First-principles data

Task: estimate the r²SCAN+DMFT at 600 K with a fixed double counting result for monoclinic Fe3PdAs8 (P2/m, monoclinic).
Answer: sensitivity of the electrical resistivity to a factor-of-ten decrease in the assumed scattering rate 58 %